Computed values

r2SCAN predicts that IrSc2Li (Fm-3m, no. 225) has a nearest neighbours (Li–Sc) of 2.82 Å and a nearest neighbours (Sc–Ir) of 2.82 Å.
r2SCAN gives rock-salt thorium monocarbide (Fm-3m, no. 225) a nearest neighbours (Th–C) of 2.68 Å.
r2SCAN gives Ni3Ti4 (R-3, no. 148) a nearest neighbours (Ti–Ni) of 2.47 Å and a nearest neighbours (Ti–Ti) of 2.58 Å.
r2SCAN+rVV10 gives Mn3Te8 (R-3, no. 148) a nearest neighbours (Te–Te) of 2.76 Å and a nearest neighbours (Mn–Te) of 2.84 Å.
r2SCAN gives Cu5Pd6Co (Immm, no. 71) a nearest neighbours (Co–Pd) of 2.58 Å and a nearest neighbours (Pd–Cu) of 2.58 Å.
r2SCAN predicts that RhCoCaB2 (I-4m2, no. 119) has a nearest neighbours (Co–B) of 2.03 Å, a nearest neighbours (Rh–B) of 2.03 Å and a nearest neighbours (Ca–Co) of 3.08 Å.
r2SCAN gives NiRhIn2 (P4/mmm) a nearest neighbours (Ni–In) of 2.71 Å and a nearest neighbours (Rh–In) of 2.77 Å.
r2SCAN predicts that In5Rh2La (Immm, no. 71) has a nearest neighbours (Rh–In) of 2.61 Å and a nearest neighbours (La–Rh) of 3.43 Å.
r2SCAN gives TaLa4N5 (I4, no. 79) a nearest neighbours (Ta–N) of 1.90 Å and a nearest neighbours (La–N) of 2.47 Å.
r2SCAN predicts that PbNaF5 (C2/c, no. 15) has a nearest neighbours (Pb–F) of 2.02 Å and a nearest neighbours (Na–F) of 2.22 Å.
r2SCAN gives Zr5Hf3N8 (R-3m, no. 166) a nearest neighbours (Hf–N) of 2.25 Å and a nearest neighbours (Zr–N) of 2.28 Å.
r2SCAN+rVV10 gives PtHgNa2I6 (P1, no. 1) a nearest neighbours (Pt–I) of 2.63 Å, a nearest neighbours (Hg–I) of 2.67 Å and a nearest neighbours (Na–I) of 3.11 Å.